First-principles data

Zr5Ga2C3 (space group R-3m), interstitial F | DFT-PBEsol | E_bind (single F interstitial) 3.69 eV | relaxation volume of one F interstitial 3.5 Å^3 | change in the cell's net magnetic moment due to a single fluorine interstitial 0.00 μB